Crystal & Space group & Case & Method & Result \\
\hline
Al$_3$Fe$_3$PtSi & R3 & double counting: fixed, bands: pbesol, kelvin: 600 & PBEsol+DMFT at 600 K with a fixed double counting & magnetic ions' share of the states at the poorer edge of the gap by DMFT, taken as 0 if there is no gap or a wide band sets it 0.00 % \\
GaIn$_3$ & Fm$\bar{3}$m & - & r2SCAN & absorption of a small sphere in water (400 to 700 nm) 2.4 μm²/μm³; absorption of a small sphere in water (700 to 1350 nm) 0.80 μm²/μm³ \\